{"formula": "AgZn2AlSe4", "sg": "I-42m", "xc": "r2SCAN", "ρ_calc [g cm⁻³]": 5.11, "cohesive energy (E_coh) [eV atom⁻¹]": 3.22}
{"formula": "triclinic C13H14BClN4O4", "sg": "P-1", "xc": "r2SCAN+rVV10 shifted to the HSE06 gap", "n(0)": 1.74, "high-frequency dielectric constant ε∞": 3.03, "589 nm refractive index": 1.78, "birefringence Δn at long wavelengths": 0.414, "birefringence Δn at 589 nm": 0.470, "reciprocal dispersive power": 23}
{"formula": "trigonal elemental phosphorus", "sg": "P-3m1", "xc": "r2SCAN+rVV10", "ΔE(VB1–VB2) [eV]": 1.48}
{"formula": "PrAlO3(11-20) [R-3c]/Si2N2O(110) [Cmc21] interface, coincidence cell 2", "xc": "r2SCAN+rVV10", "W_sep [J/m^2]": 1.85, "shortest distance across the interface [Å]": 1.67, "interface dipole Δ [eV]": -0.667}
{"formula": "monoclinic ScCuS2O8", "sg": "C2/m", "xc": "PBEsol", "photon energy at which the absorption coefficient reaches 10 μm⁻¹ [eV]": 4.910, "reflectivity at 589 nm [%]": 8.471, "589 nm refractive index": 1.821, "optical constant k at λ = 589 nm": 0.000, "193 nm refractive index": 1.824, "optical constant k at λ = 193 nm": 0.371}
{"formula": "tetragonal ordered Cs0.5K0.5EuSb", "sg": "P4mm", "xc": "r2SCAN+rVV10", "effective mass of conduction electrons within the a–b plane [m_e]": 0.78, "electron effective mass along [001] [m_e]": 0.71}
{"formula": "trigonal chromium rhodium telluride (Cr2RhTe6)", "sg": "P-31m", "xc": "HSE06", "computed band gap [eV]": 0.00}
{"formula": "orthorhombic plumbic oxide", "sg": "Pnma", "case": "(100) facet", "xc": "r2SCAN", "vacuum work function [eV]": 7.15}
{"formula": "rhombohedral YNb3(PO4)6", "sg": "R3", "xc": "r2SCAN", "Fröhlich coupling constant α for holes": 11.5, "mean longitudinal optical phonon energy [meV]": 88}
{"formula": "tetragonal Pt-Ga-Sn compound Pt12GaSn3", "sg": "P4/mmm", "case": "119Sn Mössbauer spectrum", "xc": "r2SCAN", "mean IS (vs. CaSnO3 or SnO2) [mm/s]": 1.43}
{"formula": "C26H22N4O2", "sg": "P-1", "xc": "r2SCAN+rVV10", "elastic constant C24 [GPa]": -1.3, "elastic constant C25 [GPa]": 1.7, "elastic constant C26 [GPa]": -2.7, "elastic constant C34 [GPa]": 0.1, "elastic constant C35 [GPa]": 0.3, "elastic constant C36 [GPa]": -0.1}
{"formula": "orthorhombic B2NP", "sg": "Pmn21", "case": "-1.5% uniaxial strain along [010]", "xc": "PET-OMat-S (machine-learned potential)", "lattice thermal conductivity at 300 K, averaged over x, y and z [W/(m K)]": 64.40, "Tr(κL)/3 at 300 K with zero isotopic mass variance [W/(m K)]": 67.95}
{"formula": "tetragonal Y-Pd-Sn compound Y3Pd12Sn", "sg": "P4/mmm", "xc": "r2SCAN", "minimum Pd–Pd interatomic distance [Å]": 2.80, "closest Pd–Sn contact distance [Å]": 2.80, "closest Y–Pd contact distance [Å]": 2.89}
{"formula": "orthorhombic barium selenide (Ba2Se3)", "sg": "Cmc21", "xc": "r2SCAN+rVV10", "centroid of the Ba-projected phonon DOS [1/cm]": 81, "centroid of the Se-projected phonon DOS [1/cm]": 113}
{"formula": "Sc2Rh3Ir3B4", "sg": "P2/m", "xc": "r2SCAN", "closest Rh–B contact distance [Å]": 2.15, "closest Ir–B contact distance [Å]": 2.16, "minimum Sc–Sc interatomic distance [Å]": 2.91}
{"formula": "orthorhombic Ti-Rh-Cu compound Ti2RhCu3", "sg": "Fddd", "xc": "r2SCAN", "per-atom electron population of the occupied Ti(3d) states": 2.9, "occupied Ti 3d band centre relative to EF [eV]": -2.17, "per-atom electron population of the occupied Rh(4d) states": 8.4, "occupied Rh 4d band centre relative to EF [eV]": -3.12, "per-atom electron population of the occupied Cu(3d) states": 9.7, "occupied Cu 3d band centre relative to EF [eV]": -3.60}
{"formula": "tetragonal Sc-Nb-Ni compound ScNbNi14", "sg": "P4/mmm", "xc": "r2SCAN", "site-projected magnetic moment of Sc [μB]": -0.08, "site-projected magnetic moment of Nb [μB]": -0.11}
{"formula": "trigonal Ti-Co-Ni compound Ti3Co2Ni", "sg": "P-3m1", "xc": "r2SCAN", "bare plasma frequency ωpl [eV]": 3.33, "rms electron group velocity at EF [×10⁵ m/s]": 2.92, "ρ·λ [×10⁻¹⁶ Ω m²]": 14.0, "lowest free-carrier plasma energy [eV]": 3.29, "largest principal plasma frequency [eV]": 3.41, "product of resistivity and electron mean free path along the most favourable axis [×10⁻¹⁶ Ω m²]": 13.1}
{"formula": "monoclinic Cs2(AsF6)F2", "sg": "C2/m", "xc": "r2SCAN", "magnetization M [Bohr magnetons per atom]": 0.09}
{"formula": "monoclinic tetrachlorostannane", "sg": "P21/c", "xc": "r2SCAN+rVV10", "elastic constant C44 [GPa]": 5.6, "elastic constant C55 [GPa]": 6.5, "elastic constant C66 [GPa]": 5.3, "elastic constant C15 [GPa]": 1.1, "elastic constant C25 [GPa]": -0.6, "elastic constant C35 [GPa]": 1.0}
{"formula": "orthorhombic tantalum nickel phosphide (TaNi2P)", "sg": "Pnma", "xc": "r2SCAN", "bare plasma frequency ωpl [eV]": 1.58, "rms electron group velocity at EF [×10⁵ m/s]": 2.55, "ρ·λ [×10⁻¹⁶ Ω m²]": 55.7, "lowest free-carrier plasma energy [eV]": 1.48, "largest principal plasma frequency [eV]": 1.67, "product of resistivity and electron mean free path along the most favourable axis [×10⁻¹⁶ Ω m²]": 47.9}
{"formula": "triclinic C4H12F4O2Se2Sn2", "sg": "P-1", "xc": "PBEsol+D3(BJ)", "computed band gap [eV]": 3.67}
{"formula": "C3H5CuN4S", "sg": "P21/c", "xc": "r2SCAN+rVV10", "B/G": 1.79, "longitudinal wave speed cL [km s⁻¹]": 3.99, "shear-wave speed cs [km s⁻¹]": 2.25, "mean sound velocity vm [km s⁻¹]": 2.51, "θD [K]": 345, "κ_min [W/(m K)]": 1.0}
{"formula": "trigonal Rh-Ir-Cu compound Rh2Ir2Cu", "sg": "P-3m1", "xc": "r2SCAN", "G [GPa]": 129, "modulus of elasticity in tension [GPa]": 335, "Poisson's coefficient ν": 0.30, "ρ_calc [g cm⁻³]": 15.9, "bulk modulus (K) [GPa]": 280, "A^U": 0.41}
{"formula": "monoclinic hexavanadium tridecaoxide", "sg": "C2/m", "case": "(001) facet", "xc": "r2SCAN", "surface energy per unit area [J/m^2]": 0.40}
{"formula": "hexagonal nickel gold oxide (NiAuO2)", "sg": "P63/mmc", "xc": "HSE06", "computed band gap [eV]": 0.00}
{"formula": "orthorhombic calcium scandium sulfide (CaSc2S4)", "sg": "Pnma", "xc": "r2SCAN", "B0 [GPa]": 77}
{"formula": "LaAg2BiO2Se2", "sg": "P4mm", "xc": "r2SCAN shifted to the HSE06 gap", "refractive index at 589 nm (E ⊥ c)": 3.10, "real part of the refractive index for E ∥ c at 589 nm": 3.21}
{"formula": "C10H10Cl2HgN6O2", "sg": "P-1", "xc": "HSE06", "computed band gap [eV]": 3.51}
{"formula": "triclinic barium silver manganese bromide (BaAg2MnBr8)", "sg": "P-1", "xc": "r2SCAN+U+rVV10", "mdh* [m_e]": 8.4, "NV (300 K) [per cm³]": 6.1e+20, "splitting between the top valence band and the next same-spin band [eV]": 0.06}
{"formula": "Y3CSe2", "sg": "Immm", "xc": "r2SCAN", "interband part of Im ε(ω) at a photon energy of 3 eV": 6.4, "interband part of Im ε(ω) at a photon energy of 5 eV": 6.4}
{"formula": "tetragonal Ti-Nb-In compound TiNb14In", "sg": "P4/mmm", "xc": "r2SCAN", "minimum Nb–Nb interatomic distance [Å]": 2.79, "closest Ti–Nb contact distance [Å]": 2.86, "closest Nb–In contact distance [Å]": 2.95}